Calculated properties

CuSrTeF in P4/nmm, no. 129
functional: DFT-HSE06
total spin moment: 0.00 μB per formula unit

SnRb4O4 in P-1, no. 2
functional: DFT-HSE06
magnetic moment: 0.00 μB per formula unit

CuLiO in P4/mmm, no. 123
functional: r2SCAN+rVV10
magnetic moment: 0.00 μB/formula unit

Mo2O3 in P4/mbm
functional: DFT-r2SCAN
magnetic moment per formula unit: 0.00 μB

FeBi2LaO6 in R3, no. 146
functional: rSCAN
remark: another spin order may be lower
magnetic moment: 5.0 μB/formula unit

Ir2Sn3Te3 in R-3, no. 148
functional: r2SCAN+rVV10
total magnetic moment: 0.00 μB per formula unit

CoCu2Ga4 in P4/mmm
functional: DFT (LDA)
total magnetic moment per formula unit: 0.00 μB

W3Mn in Fm-3m, no. 225
functional: DFT-PBEsol
remark: doubtful
total spin moment: 0.69 μB per formula unit

KB4N4 in R-3m, no. 166
functional: r2SCAN+rVV10
net magnetic moment: 0.00 μB/formula unit

Sr2CuN2 in I4/mmm
functional: optB86b-vdW
remark: the magnetic order is undecided
magnetic moment per formula unit: 0.00 μB

HfK2Se3 in C2/m, no. 12
functional: r2SCAN+rVV10
magnetic moment per formula unit: 0.00 μB

Li3CrH5 in P4/mbm
functional: DFT-r2SCAN
magnetic moment per formula unit: 0.00 μB

Co2FeGe in P4/mmm, no. 123
functional: AM05
net magnetic moment: 5.24 μB/formula unit

GaMnV6 in Pm-3, no. 200
functional: DFT-r2SCAN
magnetic moment: 0.14 μB/formula unit

MnPt2Fe in Pmmm, no. 47
functional: WC
remark: not the ground state
net magnetic moment: 6.94 μB per formula unit

AuRbC2 in P4/mmm, no. 123
functional: DFT-r2SCAN
net magnetic moment: 0.00 μB per formula unit

Cu3Ni3Mn2 in R32, no. 155
functional: DFT-r2SCAN
remark: another spin order may be lower
net moment: 8.90 μB/formula unit

Hg16Be16Te31Se in C2
functional: HSEsol
net magnetic moment: 0.00 μB/formula unit

Y4CN in R-3m, no. 166
functional: DFT-r2SCAN
net moment per formula unit: 0.79 μB

Mg2LuLiSi2 in P-3m1, no. 164
functional: DFT-r2SCAN
magnetic moment: 0.00 μB/formula unit

VCoHfSi2 in I-4m2, no. 119
functional: TPSS
remark: another spin order may be lower
net magnetisation per formula unit: 1.83 μ_B

Al3LuCaO7 in P-1, no. 2
functional: DFT-HSE06
total magnetic moment: 0.00 μB per formula unit

infinite-layer NiNdO2
functional: DFT-PBEsol
remark: other calculations of this phase find no net moment
net moment per formula unit: 2.99 μB

AuCaLi in Pnma, no. 62
functional: DFT-r2SCAN
net magnetic moment: 0.00 μB per formula unit